We ran rev-vdW-DF2 on V2Se5 (Pmmn) and found that its unit-cell volume (Z = 2) is 396.5 Å³.